First-principles data

When La$_{2}$MgAl$_{3}$ (R-3m) is calculated with r²SCAN, the shear modulus is 42 GPa and the Young's modulus is 103 GPa. When PuIn$_{4}$ (Imma) is calculated with r²SCAN, the shear modulus is 22 GPa and the Young's modulus is 59 GPa. We ran r2SCAN+rVV10 on KZnAlAs$_{2}$ (P3m1) and found that its shear modulus is 31 GPa and its Young's modulus is 76 GPa. When HfSn$_{6}$Te$_{8}$ (R-3) is calculated with r2SCAN+rVV10, the shear modulus is 9 GPa and the Young's modulus is 22 GPa. We ran r2SCAN+rVV10 on SrIr$_{2}$Ge$_{2}$ (I4/mmm) and found that its shear modulus is 77 GPa and its Young's modulus is 187 GPa. When Na$_{8}$UO$_{6}$ (R-3) is calculated with r2SCAN+rVV10, the shear modulus is 11.3 GPa, the Young's modulus is 30.1 GPa, the Poisson ratio is 0.33, the density is 3.38 g/cm³, the hydrostatic bulk modulus is 27.4 GPa and the universal anisotropy index is 18. We ran r²SCAN on YCu$_{4}$P$_{2}$ (P4$_{2}$/mnm) and found that its shear modulus is 61 GPa and its Young's modulus is 159 GPa. We ran r²SCAN on LaCuO$_{3}$ (Pbcm) and found that its shear modulus is 54.7 GPa, its Young's modulus is 144 GPa, its Poisson ratio is 0.31, its density is 5.99 g/cm³, its hydrostatic bulk modulus is 124 GPa and its universal anisotropy index is 0.46. When Y$_{2}$Ru$_{2}$B$_{2}$C (C2/m) is calculated with r²SCAN, the shear modulus is 71.3 GPa, the Young's modulus is 183 GPa, the Poisson ratio is 0.28, the density is 6.58 g/cm³, the hydrostatic bulk modulus is 138 GPa and the universal anisotropy index is 0.25. When CaAgBi (P63/mmc) is calculated with r2SCAN+rVV10, the shear modulus is 22.1 GPa, the Young's modulus is 57.2 GPa, the Poisson ratio is 0.29, the density is 7.40 g/cm³, the hydrostatic bulk modulus is 41.0 GPa and the universal anisotropy index is 0.56. We ran r²SCAN on Ho$_{2}$Al$_{3}$Ge$_{4}$ (Cmce) and found that its shear modulus is 41.7 GPa, its Young's modulus is 107 GPa, its Poisson ratio is 0.29, its density is 6.82 g/cm³, its hydrostatic bulk modulus is 81.7 GPa and its universal anisotropy index is 0.73. We ran r²SCAN on Hf$_{2}$Ti$_{2}$Al$_{3}$ (P6/mmm) and found that its shear modulus is 97 GPa and its Young's modulus is 231 GPa.